compound  symmetry  functional  result
SnCuAs₂  I4̄2d  r2SCAN  interband ε2 (0.5 eV) 13; interband ε2 (0.75 eV) 9.7; interband ε2 (1 eV) 23; interband ε2 (1.25 eV) 12; interband ε2 (1.5 eV) 6.7; interband ε2 (2 eV) 6.6
Pa₆P₂Te₃S  C2/m  r2SCAN+rVV10  interband ε2 (3 eV) 7.8; interband ε2 (5 eV) 9.5
CoMnYC₂  I4̄m2  r2SCAN  interband ε2 (3 eV) 11; interband ε2 (5 eV) 9.2
AlAu₄Sr  Cmcm  r2SCAN  interband ε2 (3 eV) 4.6; interband ε2 (5 eV) 4.2
Pt₃PdSr₂As₄  P4̄m2  r2SCAN  interband ε2 (3 eV) 7.8; interband ε2 (5 eV) 6.9
CaLa3Pd8  R3m  r2SCAN  interband ε2 (3 eV) 17; interband ε2 (5 eV) 8.5
Zr₅Ge₃O  P6₃/mcm  r2SCAN  interband ε2 (0.5 eV) 58; interband ε2 (0.75 eV) 38; interband ε2 (1 eV) 23; interband ε2 (1.25 eV) 20; interband ε2 (1.5 eV) 17; interband ε2 (2 eV) 16
RhRuNbTa  I4̄m2  r2SCAN  interband ε2 (0.5 eV) 46; interband ε2 (0.75 eV) 18; interband ε2 (1 eV) 12; interband ε2 (1.25 eV) 13; interband ε2 (1.5 eV) 17; interband ε2 (2 eV) 32
CuZr2Se4  Fd-3m  r2SCAN  interband ε2 (0.5 eV) 5.1; interband ε2 (0.75 eV) 3.1; interband ε2 (1 eV) 3.2; interband ε2 (1.25 eV) 1.5; interband ε2 (1.5 eV) 6.8; interband ε2 (2 eV) 12
SnPd₁₄Ti  P4/mmm  r2SCAN  interband ε2 (3 eV) 12; interband ε2 (5 eV) 5.3
LuRu2Si2  I4/mmm  r2SCAN  interband ε2 (0.5 eV) 38; interband ε2 (0.75 eV) 31; interband ε2 (1 eV) 25; interband ε2 (1.25 eV) 17; interband ε2 (1.5 eV) 9.9; interband ε2 (2 eV) 15
ScRhGe  P-62m  r2SCAN  interband ε2 (0.5 eV) 23; interband ε2 (0.75 eV) 17; interband ε2 (1 eV) 29; interband ε2 (1.25 eV) 29; interband ε2 (1.5 eV) 19; interband ε2 (2 eV) 12
Y2IrSn4  Amm2  r2SCAN  interband ε2 (0.5 eV) 41; interband ε2 (0.75 eV) 33; interband ε2 (1 eV) 32; interband ε2 (1.25 eV) 21; interband ε2 (1.5 eV) 17; interband ε2 (2 eV) 20
Ni₃La₄Sb₈  P4̄m2  r2SCAN+rVV10  interband ε2 (0.5 eV) 74; interband ε2 (0.75 eV) 42; interband ε2 (1 eV) 26; interband ε2 (1.25 eV) 17; interband ε2 (1.5 eV) 12; interband ε2 (2 eV) 9.0
Zn₂MgSr₂  C2/c  r2SCAN  interband ε2 (0.5 eV) 104; interband ε2 (0.75 eV) 65; interband ε2 (1 eV) 38; interband ε2 (1.25 eV) 26; interband ε2 (1.5 eV) 17; interband ε2 (2 eV) 7.7
Y₃C₂  R3̄c  r2SCAN  interband ε2 (0.5 eV) 10; interband ε2 (0.75 eV) 8.5; interband ε2 (1 eV) 12; interband ε2 (1.25 eV) 12; interband ε2 (1.5 eV) 15; interband ε2 (2 eV) 12
Zn₂Pd  C2/c  r2SCAN  interband ε2 (3 eV) 10; interband ε2 (5 eV) 6.9
Ga₇InMg₃  Cmcm  r2SCAN  interband ε2 (3 eV) 14; interband ε2 (5 eV) 2.6
Mg4In2Ga  Immm  r2SCAN  interband ε2 (0.5 eV) 61; interband ε2 (0.75 eV) 79; interband ε2 (1 eV) 76; interband ε2 (1.25 eV) 54; interband ε2 (1.5 eV) 60; interband ε2 (2 eV) 33
TbCoSi  P4/nmm  r2SCAN  interband ε2 (0.5 eV) 42; interband ε2 (0.75 eV) 35; interband ε2 (1 eV) 31; interband ε2 (1.25 eV) 22; interband ε2 (1.5 eV) 16; interband ε2 (2 eV) 16
Zn₅La₂Ge₃  Ibam  r2SCAN  interband ε2 (0.5 eV) 63; interband ε2 (0.75 eV) 48; interband ε2 (1 eV) 40; interband ε2 (1.25 eV) 30; interband ε2 (1.5 eV) 27; interband ε2 (2 eV) 24
In₃Ni₈Y  R3m  r2SCAN  interband ε2 (3 eV) 10; interband ε2 (5 eV) 7.8
SnAlPd₂  P4/mmm  r2SCAN  interband ε2 (3 eV) 8.7; interband ε2 (5 eV) 7.4
SnCa  Cmcm  r2SCAN  interband ε2 (0.5 eV) 7.2; interband ε2 (0.75 eV) 10; interband ε2 (1 eV) 6.6; interband ε2 (1.25 eV) 4.6; interband ε2 (1.5 eV) 12; interband ε2 (2 eV) 21
AuPdLa₂  Amm2  r2SCAN  interband ε2 (0.5 eV) 63; interband ε2 (0.75 eV) 33; interband ε2 (1 eV) 24; interband ε2 (1.25 eV) 20; interband ε2 (1.5 eV) 16; interband ε2 (2 eV) 12
Pt₂Mo  Cmcm  r2SCAN  interband ε2 (3 eV) 30; interband ε2 (5 eV) 10
InPd₆La  P4/mmm  r2SCAN  interband ε2 (0.5 eV) 15; interband ε2 (0.75 eV) 28; interband ε2 (1 eV) 28; interband ε2 (1.25 eV) 39; interband ε2 (1.5 eV) 31; interband ε2 (2 eV) 26
Sc2WRu3  Cmmm  r2SCAN  interband ε2 (0.5 eV) 30; interband ε2 (0.75 eV) 34; interband ε2 (1 eV) 29; interband ε2 (1.25 eV) 26; interband ε2 (1.5 eV) 28; interband ε2 (2 eV) 33
ScPd3Ga2  P-3m1  r2SCAN  interband ε2 (0.5 eV) 56; interband ε2 (0.75 eV) 34; interband ε2 (1 eV) 20; interband ε2 (1.25 eV) 16; interband ε2 (1.5 eV) 15; interband ε2 (2 eV) 10
Ta2Ru3Pt2  C2/m  r2SCAN  interband ε2 (3 eV) 25; interband ε2 (5 eV) 11
Ga₄CuSr  Cmcm  r2SCAN  interband ε2 (0.5 eV) 112; interband ε2 (0.75 eV) 73; interband ε2 (1 eV) 55; interband ε2 (1.25 eV) 51; interband ε2 (1.5 eV) 41; interband ε2 (2 eV) 24
Fe2As  P4/nmm  r2SCAN  interband ε2 (3 eV) 11; interband ε2 (5 eV) 9.7